Computed values

HSE06 run on trigonal MnPd₂O₆ (P-31m) finished: magnetic moment = 3.00 μB per formula unit
r2SCAN run on La4ZrSnSb4 (I4/m) finished: magnetic moment = 0.00 μB/formula unit
r²SCAN+U run on monoclinic MnVO₄ (C2/c) finished: net moment per formula unit = 0.00 μB
PBEsol run on Ba2MgPt2Cu (P-4m2) finished: net moment = 0.00 μB/formula unit
PBE run on monoclinic Fe₅CoP₂ (C2) finished: magnetic moment = 10.53 μB per formula unit
r²SCAN+rVV10 run on cubic caesium tetraiodomercurate (Fd-3m) finished: net moment = 0.00 μB/formula unit
r²SCAN+U run on monoclinic Co₃Mn₇O₁₆ (Pm) (remark: the magnetic order is undecided) finished: total magnetic moment per formula unit = 0.00 μ_B
PBEsol run on orthorhombic Hf₂TiVO₈ (Pmm2) (remark: another spin order may be lower) finished: net moment = 0.96 μB/formula unit
PBEsol+U run on trigonal sodium thiochromite (P-3m1) (remark: other calculations of this phase find no net moment) finished: magnetic moment = 3.0 μB/formula unit
r2SCAN run on TiCu4Be (P-6m2) finished: total spin moment = 0.00 μB/formula unit
r²SCAN+rVV10 run on Cu3In2Sb4 (P-42m) finished: total spin moment = 0.00 μB per formula unit
r²SCAN+rVV10 run on monoclinic RuAs₄ (C2/c) finished: net moment = 0.00 μB/formula unit
r2SCAN run on orthorhombic Ag₂HgGeSeS₃ (Pmn2₁) finished: magnetic moment = 0.00 μB/formula unit
r2SCAN run on MnNi2O4 (Fd-3m) (remark: doubtful: two programs disagree under PBEsol; another spin order may be lower) finished: total magnetic moment per formula unit = 7.0 μB
r²SCAN+rVV10 run on orthorhombic CaIn₂Se₄ (Cccm) finished: total magnetic moment per formula unit = 0.00 μ_B
r²SCAN+rVV10 run on Rb2AgMnS4 (Fddd) finished: total magnetic moment per formula unit = 2.0 μB
r2SCAN run on monoclinic potassium lithium molybdate (Cc) finished: total spin moment = 0.00 μB/formula unit
r2SCAN run on tetragonal Ag₄In₃ (I4/mmm) finished: magnetic moment = 0.00 μB per formula unit
PBE run on SrCO3 (Pmmn) finished: total magnetic moment per formula unit = 0.00 μB
PBEsol run on tetragonal NaLaRu₂O₆ (P4/mmm) (remark: another spin order may be lower) finished: total spin moment per formula unit = 0.95 μB
GAM run on FeCoNi2 (P4/mmm) finished: magnetic moment per formula unit = 6.1 μB
r2SCAN run on Ba8Al10O5(BO3)12 (P-1) finished: net moment = 0.00 μB/formula unit
PBE run on B2 NiMn (Pm-3m) finished: total magnetic moment per formula unit = 4.49 μB
r²SCAN+rVV10 run on LiO3 (P42nm) finished: total spin moment per formula unit = 0.00 μB
vdW-DF-cx run on orthorhombic Fe₅CoNi₂ (Cmm2) (remark: another spin order may be lower) finished: total magnetic moment = 14.62 μB per formula unit
PBE run on cubic caesium potassium antimonide (Fm-3m) finished: net moment = 0.00 μB/formula unit
LDA run on Th2NiN (Cmcm) finished: total magnetic moment = 0.00 μB per formula unit
r2SCAN run on monoclinic CaFe₂I₆ (C2/m) (remark: another spin order may be lower) finished: net magnetic moment = 8.00 μB per formula unit
r2SCAN run on tetragonal Y₂PSe (I4₁/amd) finished: magnetic moment = 0.00 μB/formula unit
HISS run on trigonal SrMn₂F₆ (P-31m) finished: magnetic moment = 10.00 μB per formula unit
r²SCAN+rVV10 run on cubic YbPdBi (F-43m) finished: net magnetic moment = 0.00 μB per formula unit
HSE06 run on rhombohedral LaBiAl₂O₆ (R3) finished: magnetic moment per formula unit = 0.00 μB